DFT results

Formula; Space group; Method; Remark; Result
VCo5Cu2; I4/mmm; r2SCAN meta-GGA; doubtful; "cell volume V 180.3 Å³; number of atoms in the cell 16"
Pd4Zn3Al; I4/mmm; MACE-MPA-0 (machine-learned potential); doubtful: it relaxed to a cell whose proportions differ from the given one's by over 8%; "volume of the unit cell 231.1 Å³; number of formula units Z 2"
La2Ga2Br; P63/mmc; r2SCAN+rVV10; -; cell volume (10 atoms) 262.8 Å³
Co2TiSi2; I4/mmm; DFT (PBEsol); -; "unit cell volume (10 atoms) 124.6 Å³; volume per atom 12.46 Å³"